{"formula": "trigonal W2KRb3S8", "sg": "P-3m1, trigonal", "xc": "r2SCAN meta-GGA", "non-SOC r2SCAN band gap [eV]": 2.36}